Calculated properties

Crystal, Symmetry, Case, Theory, Remark, Result
C₂₄H₂₄O₁₈Yb₂, P-1, -, r2SCAN+rVV10, -, C44 8.6 GPa; C55 10.4 GPa; C66 14.1 GPa; C14 -2.3 GPa; C15 4.6 GPa; C16 -2.2 GPa
K2HfOsO6, Fm-3m, -, HSE06, -, calculated direct band gap 0.97 eV
Sr5Si2As, Fmmm, "Sn substituting for As, 1 in 4", r2SCAN, -, D(E) averaged from about 0.4 eV below to about 0.4 eV above E_F 0.321 states/eV per atom
TiAgB, Cmcm, -, PBEsol, -, frequency of the lowest Γ-point optical mode (negative values denote imaginary frequencies) 149.0 cm^-1
Rb₂Zn₂AsP, P-6m2, "P-site O (OP), in the growth environment that most promotes this defect", r2SCAN+rVV10 with HSE06 band edges, further charges may be stable, E_form at the VBM (q = +1) 2.15 eV; E_form at the VBM (q = -1) 4.50 eV
LaCu₄As₃, P4/mmm, -, r2SCAN, -, reflectance at 450 nm 38 %; reflectance at 550 nm 41 %; reflectance at 633 nm 49 %; reflectance at 650 nm 51 %
Na7O2BrCl2, I4/mmm, -, r2SCAN, -, effective mass of conduction electrons within the a–b plane 0.39 m0; effective electron mass in the c direction 0.40 m0
CaNi₉Zn₂, P4/mbm, -, r2SCAN, -, orbital-resolved DOS at E_F for Ca 3d (eV⁻¹ per Ca atom) 0.18; orbital-resolved DOS at E_F for Ni 3d (eV⁻¹ per Ni atom) 0.63; orbital-resolved DOS at E_F for Zn 3d (eV⁻¹ per Zn atom) 0.009